At the PET-OMAD-S (machine-learned potential) level, Nb3V3As2 (R32) shows a unit cell volume (hexagonal axes) of 353.6 Å³ and a number of formula units Z of 3.